crystal & space group & method & visible light transmission (VLT) through a 10 nm film [%] & bandwidth of hyperbolic dispersion [eV] & mean imaginary part of the interband dielectric function from 800 to 2500 nm \\
\hline
CuSBr & P$\bar{3}$m1, trigonal & r2SCAN+rVV10 & 88 & 0.00 & 28 \\
Zn$_{4}$Au$_{4}$Ca$_{3}$ & Immm, orthorhombic & r²SCAN & 33 & 0.00 & 52 \\